Simulation summary

Formula	Space group	Functional	Result
Zr2Nb2CN3	R3m	r²SCAN+D3(BJ)-ATM	unit cell volume (hexagonal axes, Z = 3) 275.8 Å³
LuHfN2	R-3m	r2SCAN	volume of the unit cell (hexagonal axes) 147.2 Å³; number of formula units Z 3; volume per atom 12.27 Å³
AgSb2F12	P-1	r²SCAN+D3(BJ)	cell volume 210.9 Å³; number of formula units Z 1; volume per atom 14.06 Å³
Tl4SClF	P21/m	r²SCAN+rVV10	unit cell volume (Z = 2) 388.9 Å³
cuprite (cuprous oxide)	-	PBEsol	unit cell volume (6 atoms) 75.80 Å³
CoNiGe$_2$Si$_2$	R3m, no. 160	PBE	cell volume (hexagonal axes, 18 atoms) 259.9 Å³
NaCs2SbCl6 double perovskite	Fm-3m	PBEsol	volume of the conventional unit cell 1229 Å³; number of formula units Z 4; volume per atom 30.74 Å³
Ti$_6$ZnAs$_2$	P$\bar{6}$2m, no. 189	MACE-MPA-0 (machine-learned potential)	volume of the unit cell (Z = 1) 145.6 Å³; volume per atom 16.18 Å³
Mo$_4$Cr$_3$	I4/mmm, no. 139	r2SCAN	cell volume V 201.9 Å³; number of atoms in the cell 14; volume per atom 14.42 Å³
Ba$_2$Au$_3$	Cmcm, no. 63	r2SCAN	cell volume V 617.6 Å³; number of atoms in the cell 20
YPd4Cu2In	R-3m	PET-OMAD-S (machine-learned potential)	unit cell volume (hexagonal axes, 24 atoms) 378.2 Å³
Hf$_3$Nb$_2$Ge$_3$C	P6$_3$/mcm, no. 193	r²SCAN+rVV10	cell volume V 288.5 Å³; number of atoms in the cell 18
TaWB	Cm, no. 8	r2SCAN	volume of the unit cell (Z = 4) 154.4 Å³
rutile MgF2	P42/mnm	SCAN	unit-cell volume 63.96 Å³; number of formula units Z 2; volume per atom 10.66 Å³
AlGa5N6	P31m	MACE-MPA-0+D3(BJ) (machine-learned potential)	unit-cell volume (Z = 1) 135.1 Å³
La6RhIr3	P21/m	r2SCAN	unit cell volume 575.0 Å³; number of formula units Z 2; volume per atom 28.75 Å³
Bi5AsSe3Te3	P3m1	PBE+D3(BJ)	conventional cell volume 357.4 Å³; number of formula units Z 1
Ca$_3$ThGe$_4$	Pmm2, no. 25	r2SCAN	volume of the unit cell (8 atoms) 197.8 Å³
Hg$_5$SSe$_3$Te	R3m, no. 160	PET-MAD-S 1.6 (machine-learned potential)	unit cell volume (hexagonal axes) 904.4 Å³; number of atoms in the cell 30
La2PtCuN	P4/mmm	HSE06	cell volume V 100.8 Å³; number of formula units Z 1
Ti2CrMn5B2	P4/mbm	r2SCAN	volume of the conventional unit cell 226.6 Å³; number of formula units Z 2
CeIrAl$_4$Si$_2$	P4/mmm, no. 123	rVV10	cell volume V 145.8 Å³; number of formula units Z 1
BaIn$_2$Bi	Cmcm, no. 63	r²SCAN+rVV10	cell volume (Z = 4) 541.6 Å³
Ga$_3$Al$_2$P$_4$As	R3m, no. 160	PBE	cell volume V (hexagonal axes) 642.0 Å³; number of atoms in the cell 30
Co$_3$Ir	Pmm2, no. 25	PBE	cell volume (Z = 1) 47.78 Å³; volume per atom 11.95 Å³
TiAl$_2$	I4$_1$/amd, no. 141	r2SCAN	unit-cell volume (Z = 8) 376.6 Å³
Sr$_2$Sb$_2$Te	I4/mmm, no. 139	r2SCAN	unit-cell volume 337.3 Å³; number of formula units Z 2; volume per atom 33.73 Å³
BaPdS6	P-1	PBEsol	volume of the unit cell (8 atoms) 227.3 Å³
ordered ZnS$_{0.5}$Se$_{0.5}$	P3m1, no. 156	PET-OMat-S+D3(BJ) (machine-learned potential)	volume of the conventional unit cell (8 atoms) 168.3 Å³
ZrCd$_3$	Pm$\bar{3}$m, no. 221	r2SCAN	cell volume (Z = 1) 84.42 Å³; volume per atom 21.10 Å³
FeNi2O4	Fd-3m	PBE+U	unit cell volume (56 atoms) 584.6 Å³
RhZn$_8$	I4/mmm, no. 139	r2SCAN	unit-cell volume 248.1 Å³; number of formula units Z 2